DFT results

formula; space group; functional; result
calcite-type titanium borate; -; DFT (r2SCAN); "volume of the unit cell (hexagonal axes) 281.4 Å³; number of formula units Z 6"
tetragonal strontium disilicide; -; SevenNet-0 (machine-learned potential); "conventional cell volume (12 atoms) 278.4 Å³; volume per atom 23.20 Å³"
MnPtAl; P6₃/mmc; DFT (r2SCAN); "cell volume 89.34 Å³; number of formula units Z 2; volume per atom 14.89 Å³"
BeHgZn₈Se₆Te₄; C2; hybrid DFT (HSE06); unit cell volume (40 atoms) 1009 Å³
La2STeH2; P-3m1; DFT (r2SCAN); unit-cell volume (6 atoms) 123.0 Å³
MgFeScO₄; Imma; r²SCAN+U; cell volume (28 atoms) 311.9 Å³
GdIr₃Pt₂; P6/mmm; DFT (r2SCAN); unit-cell volume (Z = 1) 105.6 Å³
L12 NbCo3; Pm-3m; PET-OMat-S (machine-learned potential); conventional cell volume (Z = 1) 48.41 Å³
W₂AuPd₃; Pmm2; DFT-PBEsol; "cell volume V 89.84 Å³; number of formula units Z 1"
VCu₅; P2/m; DFT (r2SCAN); "unit cell volume 73.04 Å³; number of formula units Z 1"
Sb4S5Te; C2/m; hybrid DFT (HSE06); cell volume (20 atoms) 691.5 Å³
La₂NiGaSb₄; P4̄m2; DFT (r2SCAN); unit cell volume (Z = 1) 203.9 Å³
V2PdNi3; P4/mmm; hybrid DFT (HSE06); "conventional cell volume (6 atoms) 71.65 Å³; volume per atom 11.94 Å³"
vanadium borate (VBO₃); P6₃22; DFT-PBE; cell volume V (10 atoms) 92.40 Å³
Zn3CdO2Se2; C2; SevenNet-0 (machine-learned potential); "cell volume V 296.6 Å³; number of atoms in the cell 16"
Ba₂VS₄; P2₁/m; PET-OMat-S (machine-learned potential); unit cell volume (14 atoms) 398.6 Å³
Ti₄Bi₂Sb₅As; Amm2; HSEsol; "unit cell volume 495.9 Å³; number of atoms in the cell 24"
B₄P₃Sb; P3m1; BEEF-vdW; "unit cell volume 106.8 Å³; number of formula units Z 1"
digallium pentatelluride (Ga₂Te₅); I4/m; AM05; cell volume (Z = 2) 437.7 Å³
BaMgSi; P213; DFT (r2SCAN); unit-cell volume (Z = 4) 378.8 Å³
BaCaCuGa; R3m; hybrid DFT (HSE06); "cell volume (hexagonal axes, 12 atoms) 402.8 Å³; volume per atom 33.57 Å³"
Sb3O4F; Cc; DFT (r2SCAN); volume of the unit cell (Z = 4) 570.6 Å³
YZnPtGe₂; F222; PET-OMat-S (machine-learned potential); "conventional cell volume 368.7 Å³; number of formula units Z 4; volume per atom 18.43 Å³"
TaTiW₅Mo; R3m; DFT (r2SCAN); "unit cell volume (hexagonal axes) 386.5 Å³; number of atoms in the cell 24"
Mo₃Zn₂N; P4₁32; DFT (r2SCAN); "unit cell volume 310.6 Å³; number of formula units Z 4"
FrKAgAuTe₂; P3m1; DFT (r2SCAN); "volume of the unit cell (6 atoms) 210.0 Å³; volume per atom 34.99 Å³"
Cs₂CaYbCl₆; Fm3̄m; r²SCAN+rVV10; cell volume (40 atoms) 1234 Å³
GdGa₂; P6/mmm; DFT (r2SCAN); conventional cell volume (3 atoms) 63.79 Å³
Ag₃Cr₂TiSe₆; C2/m; DFT (r2SCAN); "unit cell volume 550.3 Å³; number of atoms in the cell 24"
K₈H₃Cl₄F; R3̄m; r²SCAN+rVV10; "unit-cell volume (hexagonal axes) 1232 Å³; number of formula units Z 3"
Mg₂LiCuV₂O₈; Amm2; r²SCAN+D3(BJ)-ATM; unit cell volume (28 atoms) 300.5 Å³
K₃AlGa₂O₆; C2/m; DFT-PBEsol; "cell volume 281.8 Å³; number of atoms in the cell 24; volume per atom 11.74 Å³"